First-principles data

We ran r2SCAN+U ΔSCF, scaled to measurement on Ba4H6Lu3NaO6 [R-3] and found that its estimated energy of Ce³⁺'s lowest 4f-5d absorption is 2.20 eV.
When lanthanum oxyiodide [P4/nmm] is calculated with r2SCAN+U ΔSCF, scaled to measurement, the estimated energy of Ce³⁺'s lowest 4f-5d absorption is 3.26 eV.